the study of adsorption in HSE06+D4 (starting from r2SCAN's structures) gives a (110) slab of CrLaMnO8Sr3 (Amm2) an OH adsorption energy (HSE06+D4) of 0.16 eV.